First-principles data

r²SCAN+rVV10 run on monoclinic Ag2Te3Y (space group #12) finished: average Bader volume per Ag atom = 22.4 Å³, average Bader volume per Y atom = 16.0 Å³, average Bader volume per Te atom = 38.7 Å³
r2SCAN meta-GGA run on tetragonal BaGe2Mn2 (space group #139) finished: average Bader volume per Ba atom = 25.5 Å³, average Bader volume per Mn atom = 15.8 Å³, average Bader volume per Ge atom = 26.3 Å³
r2SCAN meta-GGA run on cubic InPd4Se8 (space group #216) finished: average Bader volume per Pd atom = 16.1 Å³, average Bader volume per In atom = 22.8 Å³, average Bader volume per Se atom = 27.6 Å³
r2SCAN meta-GGA run on tetragonal Bi2CSc2Y2 (space group #139) finished: average Bader volume per Y atom = 17.8 Å³, average Bader volume per Sc atom = 11.7 Å³, average Bader volume per C atom = 18.0 Å³, average Bader volume per Bi atom = 44.0 Å³
r2SCAN meta-GGA run on AgZnGa6 (space group C2/m) finished: average Bader volume per Ag atom = 20.2 Å³, average Bader volume per Zn atom = 16.0 Å³, average Bader volume per Ga atom = 18.3 Å³
r2SCAN meta-GGA run on triclinic Ni2RhS4 (space group #2) finished: average Bader volume per Ni atom = 10.2 Å³, average Bader volume per Rh atom = 14.0 Å³, average Bader volume per S atom = 18.2 Å³
r2SCAN meta-GGA run on orthorhombic Ga2InMg (space group #63) finished: average Bader volume per Mg atom = 7.8 Å³, average Bader volume per In atom = 24.4 Å³, average Bader volume per Ga atom = 25.9 Å³
r2SCAN meta-GGA run on rhombohedral CuPZn (space group #160) finished: average Bader volume per Cu atom = 14.2 Å³, average Bader volume per Zn atom = 13.2 Å³, average Bader volume per P atom = 20.7 Å³